{"formula": "BaSrZn", "sg": "I4mm", "xc": "GGA-PBE", "energy of formation [eV/atom]": -0.14}
{"formula": "Na₃InO₂F₂", "sg": "R-3m", "xc": "r²SCAN", "energy of formation [eV/atom]": -2.42}
{"formula": "YCdO₂Cl", "sg": "P2/m", "xc": "r2SCAN+U", "energy of formation [eV/atom]": -2.58}
{"formula": "MoBO₄", "sg": "I4₁/amd", "xc": "r²SCAN", "energy of formation [eV/atom]": -2.21}
{"formula": "beta-CrO(OH)", "sg": "Pmn2₁", "xc": "r2SCAN+rVV10", "energy of formation [eV/atom]": -1.98, "lab value": "Cr2O3(H2O) (phase not stated): formation enthalpy -360 kcal/mol (298 K)"}
{"formula": "ScZnGeP", "sg": "P4/nmm", "xc": "GGA-PBEsol", "energy of formation [eV/atom]": -0.61}
{"formula": "NiMnFe₃VO₈", "sg": "P-1", "xc": "r2SCAN+U", "energy of formation [eV/atom]": -1.82}
{"formula": "CaCuSc(CN₂)₃", "sg": "P6₃", "xc": "r2SCANh", "energy of formation [eV/atom]": -0.65}
{"formula": "RbMn₂CuAs₂", "sg": "I4/mmm", "xc": "r²SCAN", "energy of formation [eV/atom]": -0.43}
{"formula": "RbHg2", "sg": "I41/amd", "xc": "r²SCAN", "energy of formation [eV/atom]": -0.26}
{"formula": "K₃LiI₄", "sg": "Pm-3m", "xc": "rSCAN", "remark": "doubtful: it includes the strain energy of another functional's geometry", "energy of formation [eV/atom]": -1.66}
{"formula": "Mn₂PtGa", "sg": "Pmmm", "xc": "r²SCAN", "remark": "doubtful: it includes the strain energy of another functional's geometry", "energy of formation [eV/atom]": -0.44}